r2SCAN gives MgCrTeO₆ (P3̄1c, trigonal) a mean Bader basin volume (Mg) of 4.4 Å³, a mean Bader basin volume (Cr) of 7.3 Å³, a mean Bader basin volume (Te) of 8.5 Å³ and a mean Bader basin volume (O) of 11.9 Å³. r2SCAN gives Na3SbS3 (P213) a mean Bader basin volume (Na) of 9.8 Å³, a mean Bader basin volume (Sb) of 25.9 Å³ and a mean Bader basin volume (S) of 35.8 Å³. r²SCAN+rVV10 predicts that Fr₆I₅Cl (C2/m, monoclinic) has a mean Bader basin volume (Fr) of 47.4 Å³, a mean Bader basin volume (I) of 63.3 Å³ and a mean Bader basin volume (Cl) of 42.4 Å³. r2SCAN gives Cu2AgZn8 (C2/m) a mean Bader basin volume (Cu) of 13.1 Å³, a mean Bader basin volume (Ag) of 17.6 Å³ and a mean Bader basin volume (Zn) of 13.3 Å³.